Calculated properties

lanthanum bismuth vanadium oxide LaBiV₂O₈ (No. 119) by DFT-r2SCAN (remark: signs depend on the cell's orientation) → lattice contribution to the linear electro-optic coefficient r13 15.8 pm/V, lattice contribution to the linear electro-optic coefficient r51 3.71 pm/V
Cs2S3 (Cmc21) by r2SCAN and r2SCAN+rVV10 (remark: signs depend on the cell's orientation) → lattice contribution to the linear electro-optic coefficient r33 0.26 pm/V, lattice contribution to the linear electro-optic coefficient r51 -0.32 pm/V, lattice contribution to the linear electro-optic coefficient r13 0.25 pm/V, lattice contribution to the linear electro-optic coefficient r42 -0.81 pm/V, lattice contribution to the linear electro-optic coefficient r23 -0.05 pm/V
cadmium beryllium selenide CdBeSe₂ (No. 31) by DFT-r2SCAN (remark: signs depend on the cell's orientation) → lattice contribution to the linear electro-optic coefficient r23 -0.26 pm/V, lattice contribution to the linear electro-optic coefficient r42 -0.04 pm/V, lattice contribution to the linear electro-optic coefficient r51 0.17 pm/V, lattice contribution to the linear electro-optic coefficient r13 -0.13 pm/V, lattice contribution to the linear electro-optic coefficient r33 -0.20 pm/V
zinc metatitanate (ZnTiO₃) (No. 36) by DFT-r2SCAN (remark: signs depend on the cell's orientation) → lattice contribution to the linear electro-optic coefficient r42 39.5 pm/V, lattice contribution to the linear electro-optic coefficient r51 23.4 pm/V, lattice contribution to the linear electro-optic coefficient r33 13.4 pm/V, lattice contribution to the linear electro-optic coefficient r23 7.44 pm/V, lattice contribution to the linear electro-optic coefficient r13 2.71 pm/V
LaGaSe2 (Cm) by r2SCAN and r2SCAN+rVV10 (remark: signs depend on the cell's orientation) → lattice contribution to the linear electro-optic coefficient r33 3.83 pm/V, lattice contribution to the linear electro-optic coefficient r23 -0.97 pm/V, lattice contribution to the linear electro-optic coefficient r13 -1.15 pm/V, lattice contribution to the linear electro-optic coefficient r21 -1.07 pm/V, lattice contribution to the linear electro-optic coefficient r11 -0.71 pm/V, lattice contribution to the linear electro-optic coefficient r31 -0.49 pm/V
ZnAg₂SiTe₄ (No. 82) by r2SCAN and r2SCAN+rVV10 (remark: signs depend on the cell's orientation) → lattice contribution to the linear electro-optic coefficient r41 -0.34 pm/V, lattice contribution to the linear electro-optic coefficient r63 -0.10 pm/V, lattice contribution to the linear electro-optic coefficient r51 0.25 pm/V, lattice contribution to the linear electro-optic coefficient r13 -0.14 pm/V
magnesium aluminum oxide Mg₃Al₁₄O₂₄ (No. 8) by DFT-r2SCAN (remark: signs depend on the cell's orientation) → lattice contribution to the linear electro-optic coefficient r13 0.10 pm/V, lattice contribution to the linear electro-optic coefficient r33 0.07 pm/V, lattice contribution to the linear electro-optic coefficient r53 0.04 pm/V, lattice contribution to the linear electro-optic coefficient r31 0.03 pm/V, lattice contribution to the linear electro-optic coefficient r42 -0.01 pm/V, lattice contribution to the linear electro-optic coefficient r11 -0.03 pm/V
LiRb₂AsO₄ (No. 36) by DFT-r2SCAN (remark: signs depend on the cell's orientation) → lattice contribution to the linear electro-optic coefficient r51 -1.12 pm/V, lattice contribution to the linear electro-optic coefficient r13 -1.06 pm/V, lattice contribution to the linear electro-optic coefficient r33 1.05 pm/V, lattice contribution to the linear electro-optic coefficient r42 0.35 pm/V, lattice contribution to the linear electro-optic coefficient r23 0.14 pm/V
Nb3O7F (Cm) by DFT-r2SCAN (remark: signs depend on the cell's orientation) → lattice contribution to the linear electro-optic coefficient r33 5.30 pm/V, lattice contribution to the linear electro-optic coefficient r51 4.02 pm/V, lattice contribution to the linear electro-optic coefficient r13 1.66 pm/V, lattice contribution to the linear electro-optic coefficient r42 1.21 pm/V, lattice contribution to the linear electro-optic coefficient r23 0.72 pm/V, lattice contribution to the linear electro-optic coefficient r11 -0.31 pm/V
scandium hafnium tantalum oxide ScHfTaO₆ (No. 102) by DFT-r2SCAN (remark: signs depend on the cell's orientation) → lattice contribution to the linear electro-optic coefficient r51 -0.67 pm/V, lattice contribution to the linear electro-optic coefficient r13 -0.52 pm/V, lattice contribution to the linear electro-optic coefficient r33 -0.22 pm/V
half-Heusler TiPtSn (F-43m) by DFT-r2SCAN (remark: signs depend on the cell's orientation) → lattice contribution to the linear electro-optic coefficient r41 -0.80 pm/V
Ca2MgP2 (Cmc21) by DFT-r2SCAN (remark: signs depend on the cell's orientation) → lattice contribution to the linear electro-optic coefficient r23 0.94 pm/V, lattice contribution to the linear electro-optic coefficient r42 0.50 pm/V, lattice contribution to the linear electro-optic coefficient r13 0.68 pm/V, lattice contribution to the linear electro-optic coefficient r33 -0.60 pm/V, lattice contribution to the linear electro-optic coefficient r51 -0.10 pm/V